Simulation summary

r2SCAN meta-GGA run on CrRh2O6 (P-31m) finished: TC = 546 K, T_ord (mean field) = 637 K, θCW = 637 K
DFT (PBEsol) run on Ba2In2O5 (Ima2), -1% uniaxial strain along [010] (remark: doubtful) finished: directional harmonic mean hole mass ⟨1/mh*⟩⁻¹ = 0.697 m_e
HSE06 hybrid DFT run on RbLa2Ag3Te8 (Cm) finished: computed band-gap energy = 0.00 eV
a dielectric-dependent hybrid with spin–orbit coupling run on SrZr0.5Ti0.5O3/LaScO3 on a (001) SrZr0.5Ti0.5O3 substrate finished: hole barrier from the first layer into the second layer = -0.155 eV, computed energy gap of the first layer = 4.598 eV, computed energy gap of the second layer = 6.190 eV
r2SCAN meta-GGA run on AcNi2As2 (I4/mmm), (109) surface, no spin finished: specific surface energy = 0.87 J/m²
DFT (PBEsol) run on MgCd2Se3 (10-10) surface (P-3m1), slab thickness = 10.3 Å finished: surface EA = 4.58 eV
DFT (PBEsol) run on Ta4FePt (P4/mcc) finished: incompressibility = 243 GPa
r2SCAN+rVV10 run on Fd-3m ScNi2(111) on P63/mmc Tb(0001) finished: work of separation = 3.73 J/m², shortest interatomic distance across the interface = 2.48 Å, ΔΦ (film relative to the substrate) = 1.44 eV
r2SCAN+rVV10 run on BiSeI (Pnma) finished: bulk/shear modulus ratio = 2.12, longitudinal wave speed cL = 2.20 km/s, transverse speed of sound = 1.18 km/s, mean acoustic wave velocity = 1.32 km/s, TD = 123 K, minimum phonon thermal conductivity = 0.25 W m⁻¹ K⁻¹
r2SCAN meta-GGA run on Sc2CoRh (P4/mmm) finished: R at λ = 450 nm = 44 %, R at λ = 550 nm = 41 %, R at λ = 633 nm = 42 %, R at λ = 650 nm = 43 %
rMS-RPBEl run on MgLaPtIn3 (Pmma), (001) in-plane biaxial strain of -4.5% finished: density of states within about 0.4 eV of the Fermi energy = 0.343 states/eV per atom
r2SCAN shifted to the HSE06 gap run on SrZnP14 (Pnma) finished: long-wavelength refractive index = 3.07, electronic dielectric constant = 9.42, refractive index at a wavelength of 589 nm = 3.54, birefringence Δn at long wavelengths = 0.163, 589 nm birefringence = 0.176, direct absorption onset at α = 1 μm⁻¹ = 2.00 eV
r2SCAN meta-GGA run on Rh2IrGa8 (C2/m) (remark: metallic, and in good metals electrons carry most of the heat) finished: bulk/shear modulus ratio = 2.63, longitudinal wave speed cL = 4.62 km/s, transverse speed of sound = 2.32 km/s, mean acoustic wave velocity = 2.60 km/s, TD = 309 K, minimum phonon thermal conductivity = 0.82 W m⁻¹ K⁻¹
r2SCAN meta-GGA run on SrFePdAs2 (I-4m2) finished: rigidity modulus = 25.4 GPa, E-modulus = 67.1 GPa, transverse contraction ratio = 0.32, ρ = 6.55 g/cm^3, bulk modulus of elasticity = 58.7 GPa, elastic anisotropy index Aᵁ = 1.1
r2SCAN+rVV10 run on K2CdCl3F (Immm) finished: valence-band separation Ev1 − Ev2 = 0.08 eV
r2SCAN meta-GGA run on ScCoCuSn (F-43m), neutral cobalt antisite on the scandium site (CoSc), 32-atom simulation cell, with respect to the elemental phases finished: E_form = 0.57 eV
DFT-LDA run on SrBeSbH (P3m1) finished: mean atomic volume = 17.8 A^3/atom
r2SCAN meta-GGA run on CuMg2AlSe4 (I-42m) finished: electron Fröhlich coupling constant = 0.435, conduction-band polaron binding energy = 18 meV, conduction-band polaron mass = 0.20 m_e, Fröhlich coupling constant α for holes = 1.39, Eb (hole polaron) = 57 meV, effective LO phonon energy ħω_LO = 41 meV
r2SCAN meta-GGA run on CrMnB2 (Amm2) finished: rigidity modulus = 214 GPa, E-modulus = 504 GPa, transverse contraction ratio = 0.18, ρ = 6.37 g/cm^3, bulk modulus of elasticity = 258 GPa, elastic anisotropy index Aᵁ = 0.07
r2SCAN+rVV10 run on AmS2Cl2 (C2/m) finished: E above hull = 124 meV per atom, cohesive energy per atom = 3.80 eV/atom, ρ = 4.71 g/cm^3, ΔEf with SOC = -1.543 eV/atom
r2SCAN meta-GGA run on Mg4RhPtSn2 (P-6m2) finished: C11 = 187 GPa, C12 = 112 GPa, C13 = 27.7 GPa, C33 = 152 GPa, C44 = 43.1 GPa
r2SCAN+U run on Fe2SiO4 (R-3) finished: C11 = 286 GPa, C12 = 157 GPa, C13 = 152 GPa, C33 = 311 GPa, C44 = 63.0 GPa, C14 = 3.6 GPa
r2SCAN meta-GGA run on Sm/3C-SiC(110) finished: interfacial energy = 1.16 J/m²
r2SCAN meta-GGA run on L10 MnIr, Ru in dilute solid solution (remark: it replaces Ir; with a chemical potential of -0.66 eV for the replaced atom) finished: impurity solution energy relative to its pure element = -0.06 eV